DFT results

1. KCu4MgV3O13 (space group P21/m): r2SCAN volume of the unit cell (44 atoms) 526.7 Å³